Within r2SCAN, Sc4AsSb2Bi (P2/m) is found to have a cell volume V of 196.6 Å³, a number of formula units Z of 1 and a volume per atom of 24.58 Å³.
B7O9Cl3 (R3) was studied in r2SCAN, where its unit-cell volume (hexagonal axes) equals 1549 Å³, its number of atoms in the cell equals 57 and its volume per atom equals 27.17 Å³.
Sc3HfO6 (P21/m) was studied in r2SCAN, where its unit-cell volume equals 219.7 Å³, its number of atoms in the cell equals 20 and its volume per atom equals 10.99 Å³.
Cr2SiOSe4 (P3m1) was studied in r²SCAN+rVV10, where its volume of the unit cell (80 atoms) equals 1693 Å³.
Within r²SCAN+U, Rb2MgCrF6 (P4/mmm) is found to have a cell volume V of 142.3 Å³ and a number of atoms in the cell of 10.
Within PBE, fcc copper is found to have a cell volume (4 atoms) of 47.83 Å³.
H2NiSO5 (C2/c) was studied in MACE-MPA-0 (machine-learned potential), where its conventional cell volume equals 352.6 Å³ and its number of formula units Z equals 4.
Within LDA, Au4O3S3 (C2) is found to have a cell volume of 324.8 Å³, a number of formula units Z of 2 and a volume per atom of 16.24 Å³.
Within r²SCANh, monoclinic GaAlO3 (C2/m) is found to have a unit-cell volume of 195.2 Å³ and a number of atoms in the cell of 20.
strontium diiodide (P-62m) was studied in r2SCAN, where its conventional cell volume (9 atoms) equals 347.4 Å³.
Within MACE-MPA-0 (machine-learned potential), Ge2CN4 (Aea2) is found to have a conventional cell volume of 441.8 Å³ and a number of formula units Z of 4.
Within AM05, Mg4CuGa (I422) is found to have a unit cell volume of 225.9 Å³ and a number of formula units Z of 2.
Within r2SCAN, Y2Ni2In (Cmmm) is found to have a unit cell volume of 203.4 Å³, a number of formula units Z of 2 and a volume per atom of 20.34 Å³.
Within r²SCAN+rVV10, Cs3Tl2AgBr9 (P-3m1) is found to have a cell volume (Z = 1) of 521.9 Å³.
ZnHfO3 (R3c) was studied in PBEsol, where its volume of the unit cell (hexagonal axes, Z = 6) equals 342.4 Å³.
IrPt3 (Pm-3m) was studied in r²SCAN+rVV10, where its volume of the unit cell (Z = 1) equals 59.40 Å³.